DFT results

Task: estimate the diffusion Monte Carlo on cohesion (with LDA's fixed nodes) result for orthorhombic Na2MgBr4 (#65).
Answer: cohesive energy by diffusion Monte Carlo 3.128 eV per atom

Task: estimate the diffusion Monte Carlo on cohesion (with LDA's fixed nodes) result for hexagonal BaAlO(BO3) (#174).
Answer: cohesive energy by diffusion Monte Carlo 6.25 eV per atom